Computed values

TaO2I [Cmcm], at 300 K by r2SCAN+rVV10 => median speed (heat carriers along the worst direction) 1.2 km/s, median lifetime (heat carriers along the worst direction) 110 ps
Hg6Se4TeS [Cm] by vdW-DF-C09 => volume 29.5 Å³ per atom
monoclinic CaBi2O4 (calcium bismuth oxide) [C2/m, no. 12], (20-1) slab, terminated by BiO over O, from the bulk band edges by HSE06 => surface electron affinity 2.91 eV
rhombohedral Zn5Sn3Se8 (zinc tin selenide) [R-3m, no. 166] by PBEsol => formation energy -0.40 eV per atom
titanite-type CaGe2O5 [C2/c], Li on Ca's site by DD-RSH-CAM (remark: further charges may be stable) => transition level above valence band (0/-1) 2.48 eV, transition level below conduction band (0/-1) 3.88 eV
orthorhombic ordered W0.5Mo0.5Te2 [Cmm2, no. 35], freestanding sheet, 3L by HSE06 => calculated band gap 1.45 eV
ZnNi9O10 [P-1], (101) surface, ending in 2 O (out of Ni2O2) over 2 Ni (out of Ni2O2), Ni2O2 and ZnNiO2, from the bulk band edges by r2SCAN+U => surface electron affinity 4.25 eV
orthorhombic intermetallic Y6Ag5Al [Cmmm, no. 65] by r2SCAN => field gradient Vzz (Al) -0.46 ×10²¹ V/m², field gradient's asymmetry (Al) 0.87, quadrupole coupling size (Al) 1.63 MHz, highest NQR line (Al) 0.442 MHz
monoclinic LiYW2O8 (lithium yttrium tungsten oxide) [P2/c, no. 13] by r2SCAN => elastic constant (C46) 15.7 GPa
Ba5GeBi2 [Pnma] by r2SCAN+rVV10 => electrons per atom (filled shells, Ba 5p) 6.0, band centre from the valence band top (filled shells, Ba 5p) -13.70 eV, electrons per atom (filled shells, Ge 4s) 1.7, band centre from the valence band top (filled shells, Ge 4s) -6.74 eV, electrons per atom (filled shells, Ge 4p) 4.3, band centre from the valence band top (filled shells, Ge 4p) -0.51 eV
tetragonal NaBrF4 [I4/mcm, no. 140] by r2SCAN => bulk modulus 34 GPa
cubic Mg6HfS8 (magnesium hafnium sulfide) [Fm-3m, no. 225], (210) slab, terminated by Mg2HfS4 over Mg4S4, from the bulk band edges by HSE06 => surface electron affinity 3.09 eV
trigonal Rb3ScNp2O9 (rubidium scandium neptunium oxide) [P-3m1, no. 164] by r2SCAN => calculated least direct gap 1.99 eV, calculated band gap with spin-orbit coupling 1.66 eV
CaFe2Al3 [P4/mmm], +3.38% shear strain between [110] and [001] by rev-vdW-DF2 => magnetic moment 0.17 μB per atom
orthorhombic BiInO3 (bismuth indium oxide) [Pna2_1, no. 33] by r2SCAN => strongest infrared line 208 cm-1, strongest infrared line's intensity 716 km/mol, total infrared intensity 4708 km/mol, highest polar longitudinal frequency 595 cm-1
PdCu6Zn [P4/mmm] by r2SCAN => density of states within about 0.2 eV of the Fermi level 0.291 states/eV per atom
rhombohedral intermetallic LaAuCo2 [R3m, no. 160] by revTPSS => magnetic moment 0.66 μB per atom
pyrochlore-type Sc2Si2O7 by r2SCAN => electronic permittivity by r2SCAN 4.11
SrAu6InSb2 [Cmcm] by r2SCAN => plasma frequency 3.67 eV, rms Fermi velocity 7.48 ×10⁵ m/s, resistivity times mean free path 28.6 ×10⁻¹⁶ Ω m², lowest plasma frequency 2.17 eV, highest plasma frequency 4.96 eV, resistivity times mean free path along best axis 17.1 ×10⁻¹⁶ Ω m²
orthorhombic intermetallic TaIr [Cmmm, no. 65] by TASK => density of states within about 0.2 eV of the Fermi level 0.650 states/eV per atom, mean Fermi velocity 5.218 10⁵ m/s
orthorhombic intermetallic Zr3V3Ir2 [Pmm2, no. 25] by MS-PBEl => density of states within about 0.2 eV of the Fermi level 0.944 states/eV per atom
tetragonal MgRbBrCl2 [P4/mmm, no. 123] by r2SCAN+rVV10 => field gradient Vzz (Cl) 8.72 ×10²¹ V/m², field gradient's asymmetry (Cl) 0.11, quadrupole coupling size (Cl) 17.2 MHz, highest NQR line (Cl) 8.63 MHz
rhombohedral RbK4AgSb2 (rubidium potassium silver antimonide) [R-3m, no. 166] by PBEsol+D4+SOC => lowest optical phonon at the zone centre (negative if imaginary) 38.59 cm⁻¹
CaRuB [P4/nmm] by PET-OMat-S (machine-learned potential) => volume 21.9 Å³ per atom